At the r2SCAN level, ZnNi₂La₂ (Immm, #71) shows a shear modulus of 19.3 GPa, an elastic modulus of 53.4 GPa, a Poisson's ratio σ of 0.38, a ρ_calc of 7.52 g/cm³, a bulk modulus under hydrostatic loading of 74.3 GPa and a universal anisotropy index A^U of 0.75.

According to HSE06, PbSr₄Se₅(100) (I4/m, #87) (4.9 Å slab) has a computed electronic band gap of 1.55 eV.

According to r2SCAN+rVV10, CaAl2Si2-type Mg₂BaAs₂ (at T = 300 K) has a κph ∥ a of 7.2 W m⁻¹ K⁻¹, a phonon thermal conductivity along b of 7.2 W m⁻¹ K⁻¹ and a lattice thermal conductivity along the c axis of 5.8 W m⁻¹ K⁻¹.

In the lab, undoped GaN (cubic, F-43m) shows a band gap of 3.23 eV (300 K). According to DD-r2SCANH, a B atom occupying a Ga lattice site (B_Ga) in cubic GaN (substitution level 1/16) has a computed largest energy gap near the Fermi level of 3.674 eV and a computed occupied-unoccupied gap of 3.674 eV.

At the r2SCAN level, La2InGaO6 (P21/c) (at 300 K) shows a phononic part of the thermal conductivity of 4.3 W m⁻¹ K⁻¹, a kL (no isotope scattering) of 4.3 W m⁻¹ K⁻¹, a lattice thermal conductivity of a polycrystal with 100 nm grains of 3.0 W m⁻¹ K⁻¹, a phonon thermal diffusivity Dph of 1.6 mm²/s, a volumetric specific heat at constant volume of 2.63 MJ/(m³ K) and an anharmonic phonon line width in % of frequency (heat-capacity-weighted average) of 3.1.

According to r2SCAN, Pt₂La (P6/mmm, #191) has a ΔHf of -1.09 eV/atom.

At the r2SCAN level, PbNi₆Y₁₂(110) (Im3̄, #204) (terminated by half a plane of Pb over YNi) shows a half the trace of the surface stress tensor (tensile positive) of 0.4 N/m.

At the HSE06 level, the random-alloy phase of MgₓZn₁₋ₓSiN₂ (x = 0.625) (Pna2₁, #33) shows a computed band gap with SOC of 5.19 eV, a computed smallest direct gap of 5.67 eV and a computed band-gap bowing of 0.36 eV.

According to r2SCAN, Al₂Cu₂Te₃Se (C2, #5) has a RI for light linearly polarised in the direction θ = 27° (from z), φ = 0° (from x) of 2.865, a n (E ∥ b) of 2.868 and a RI for light linearly polarised in the direction θ = 63° (from z), φ = 180° (from x) of 2.884.

At the r2SCAN level, Pd₃Ca₂As (R3̄m, #166) shows a Bader volume averaged over Ca sites of 13.5 Å³, a Bader volume averaged over Pd sites of 21.5 Å³ and a Bader volume averaged over As sites of 21.1 Å³.

According to WC, Al₆AgCa (P4/mmm, #123) has an average DOS within approximately ±0.4 eV of the Fermi level of 0.270 states/eV per atom.

According to MS0, InMoNbC (P3̄m1, #164) has a cell volume per atom of 15.0 A^3/atom.

According to r2SCAN, RuFeSrAs₂ (I4̄m2, #119) has a resistivity × MFP, worst axis of 85.7 ×10⁻¹⁶ Ω m².

According to r2SCAN+rVV10, Nb₂SnInS₄ (Pmm2, #25) has a ρ_calc of 5.51 g/cm³, a signed distance to the hull of all other phases (positive above) of -1 meV/atom, a cohesive energy of the solid of 5.03 eV/atom and a density of states at the Fermi energy of 0.41 per eV per atom.

At the r2SCAN+rVV10 level, a-Ti₀.₅₁Nb₀.₃₉Si₀.₁O₂.₁₉₅ (remark: a learned potential made the glass; this method failed its lab check; its conductivities tend to be low) shows an AF thermal conductivity at 100 K of 0.457 W m⁻¹ K⁻¹, an AF thermal conductivity at 150 K of 0.640 W m⁻¹ K⁻¹, an AF thermal conductivity at 200 K of 0.772 W m⁻¹ K⁻¹, an AF thermal conductivity at 250 K of 0.869 W m⁻¹ K⁻¹, an AF thermal conductivity at 400 K of 1.03 W m⁻¹ K⁻¹ and an AF thermal conductivity at 500 K of 1.09 W m⁻¹ K⁻¹.

According to r2SCAN, half-Heusler LiAlSn (F-43m) has an electron effective mass mn* (density of states) of 1.7 m_e, a Nc at 300 K of 5.3e+19 cm⁻³, an energy separation between the two lowest conduction bands of 0.28 eV, a mh* of 0.16 m_e, a hole DOS effective mass of 1.3 m_e and a valence-band effective DOS at 300 K of 3.8e+19 cm⁻³.

At the r2SCAN level, RuSm₂Ge₂ (C2/m, #12) shows a resistivity × MFP, worst axis of 41.6 ×10⁻¹⁶ Ω m² and a transport spin polarization Pt of 23 %.

According to HSE06, Mn₂LiS₄ (P2/m, #10) has a computed electronic band gap of 0.29 eV.

According to r2SCAN, Ga₃In₄MgSr₂ (P4̄m2, #115) has an electric field gradient Vzz at Sr of 2.06 ×10²¹ V/m², a Sr quadrupolar asymmetry parameter ηQ of 0.96, an abs(CQ) for Sr of 15.2 MHz, a Sr NQR frequency ν_NQR (highest line) of 2.33 MHz, an electric field gradient Vzz at Mg of -1.44 ×10²¹ V/m² and a Mg quadrupolar asymmetry parameter ηQ of 0.00.

At the r2SCAN+U level, CeO₂H₂Cl (P2₁/m, #11) shows a Bader volume averaged over Ce sites of 17.6 Å³, a Bader volume averaged over O sites of 13.8 Å³, a Bader volume averaged over H sites of 2.6 Å³ and a Bader volume averaged over Cl sites of 28.3 Å³.

At the r2SCAN level, IrY₃O (Cmcm, #63) shows an a-axis lattice constant of 3.730 Å, a b-axis length of 12.13 Å, a unit-cell parameter c of 8.987 Å, a ρ_calc of 7.756 g/cm³, an average nearest-neighbor distance ⟨dNN⟩ of 2.546 Å and a shortest nearest-neighbor distance of 2.375 Å.

At the r2SCAN + spin-orbit coupling level, BiAg₅Se₄ (Immm, #71) shows a r2SCAN-calculated gap including spin-orbit effects of 0.09 eV.

Measurements on ErI3O9 (phase not stated) find a density of 5.95 g/cm³ (calculated X-ray density). According to r2SCAN, ErI₃O₉ (P2₁/c, #14) has a shear modulus of 22.7 GPa, an elastic modulus of 50.8 GPa, a Poisson's ratio σ of 0.12, a ρ_calc of 5.82 g/cm³, a bulk modulus under hydrostatic loading of 19.4 GPa and a universal anisotropy index A^U of 1.5.

According to HSE12s, NaBeAs (P63/mmc) has a computed electronic band gap of 1.98 eV.